[r²SCAN] Al3LaPd2 (space group Cmcm): La 5d orbital occupancy per atom = 2.2, centre of gravity of the occupied La 5d states with respect to the Fermi energy = -2.03 eV, La 4f orbital occupancy per atom = 0.1, centre of gravity of the occupied La 4f states with respect to the Fermi energy = -1.65 eV, Pd 4d orbital occupancy per atom = 9.3, centre of gravity of the occupied Pd 4d states with respect to the Fermi energy = -4.00 eV